formula & symmetry & system & functional & remark & result \\
\hline
vanadium(III) oxychloride & - & nanosheet & DFT-PBEsol & - & average DOS within approximately ±0.2 eV of the Fermi level 0.808 states/eV per atom; spin polarisation of the electronic states near the Fermi level 99.98 %; maximum local spin moment 1.797 μB \\
InGa2AsSb2 & P3m1 & (0001) in-plane biaxial strain of -2.4% & v2-sregTM & - & average DOS within approximately ±0.2 eV of the Fermi level 0.066 states/eV per atom \\
Ta2Au3 & I4/mmm & - & DFT-PBEsol & - & average DOS within approximately ±0.2 eV of the Fermi level 0.583 states/eV per atom \\
calcium ruthenium copper silicide CaRuCuSi2 & I-4m2 & (100) surface, film thickness 9.9 Å & DFT-r2SCAN & - & average DOS within approximately ±0.2 eV of the Fermi level 0.480 states/eV per atom \\
dititanium nitride & P-3m1 & lattice fixed to that of Hf2N & HSEsol & doubtful: a control may not isolate what it is meant to, or may not be quite as described & average DOS within approximately ±0.2 eV of the Fermi level 0.551 states/eV per atom \\
TiNbPdZn & P4mm & (110) surface, 7.9 Å film & DFT-HSE06 & - & average DOS within approximately ±0.2 eV of the Fermi level 0.506 states/eV per atom \\
LaFeSi & P4/nmm & +3% biaxial strain in the (100) plane, other dimensions held & DFT (LDA) & - & average DOS within approximately ±0.2 eV of the Fermi level 0.938 states/eV per atom \\
intermetallic Y2ScRh3 & P4/mmm & - & WC & - & average DOS within approximately ±0.2 eV of the Fermi level 0.465 states/eV per atom \\
manganese arsenide Mn5As & Cmmm & - & rev-vdW-DF2 & doubtful & average DOS within approximately ±0.2 eV of the Fermi level 0.918 states/eV per atom; spin polarisation of the electronic states near the Fermi level 5.91 %; maximum local spin moment 2.327 μB \\
ordered Ga0.5Al1.5NAs & P3m1 & lattice fixed to that of GaAl3N2P2 & optB88-vdW & - & average DOS within approximately ±0.2 eV of the Fermi level 0.078 states/eV per atom \\
Y4PdAu2Zn & R-3m & -2% uniaxial strain along [11-20] & DFT-r2SCAN & - & average DOS within approximately ±0.2 eV of the Fermi level 0.531 states/eV per atom; strain energy per atom 2.447 meV/atom; axial stress under uniaxial loading (tensile positive) -1.696 GPa \\
ordered Sn0.25Ge0.75 & P-4m2 & - & mBEEF & - & average DOS within approximately ±0.2 eV of the Fermi level 0.030 states/eV per atom \\
ordered Ti2Sn0.5Si0.5C & P-6m2 & uniaxial strain ∥ [11-20]: -1% & DFT (LDA) & - & average DOS within approximately ±0.2 eV of the Fermi level 0.413 states/eV per atom \\
intermetallic Nb6MoPd & Cmmm & at 12 GPa & rVV10 & - & average DOS within approximately ±0.2 eV of the Fermi level 0.777 states/eV per atom \\
moncheite (platinum ditelluride) & - & (0001) in-plane biaxial strain of +2% & revTPSS & - & average DOS within approximately ±0.2 eV of the Fermi level 0.418 states/eV per atom; ⟨vF⟩ 5.282 10⁵ m/s; strain energy per atom 9.170 meV/atom; direction-averaged in-plane stress σip (positive for tension) 2.944 GPa \\
intermetallic La2ScZn & P4mm & - & DFT-HSE06 & doubtful: it relaxed to a cell whose proportions differ from the given one's by over 8% & average DOS within approximately ±0.2 eV of the Fermi level 0.847 states/eV per atom; ⟨vF⟩ 3.590 10⁵ m/s; Hill-averaged shear modulus GH 25.70 GPa; E_VRH 62.53 GPa; elastic stiffness constant C11 71.84 GPa; elastic stiffness constant C12 16.37 GPa \\